Computed values

* tetragonal CuAuAl (I4mm): DFT (r2SCAN) width of the photon-energy range with hyperbolic dispersion 0.00 eV, average interband contribution to Im(ε) in the 800–2500 nm range 16